DFT results

compound & symmetry & method & volume [Å³ per atom] \\
\hline
mercury lead antimonide (HgPbSb) & P-6m2, no. 187 & r2SCAN+rVV10 & 29 \\